Calculated properties

trigonal In₆PAs₂Sb₃ in P3m1 was studied in DFT (r2SCAN), where its unit cell volume (Z = 1) equals 375.9 Å³ and its volume per atom equals 31.33 Å³.
Within DFT (r2SCAN), tetragonal AgZn₂AlSe₄ in I4̄2m is found to have a unit cell volume (16 atoms) of 378.6 Å³ and a volume per atom of 23.66 Å³.
tetragonal NpCu₂Si₂ in I4/mmm was studied in DFT (r2SCAN), where its unit cell volume (Z = 2) equals 158.9 Å³.
Within PET-MAD-S 1.6 (machine-learned potential), monoclinic SnAu₂SbBi₂ in Cm (remark: doubtful: it relaxed to a cell whose proportions differ from the given one's by over 8%) is found to have a unit cell volume (Z = 2) of 334.7 Å³.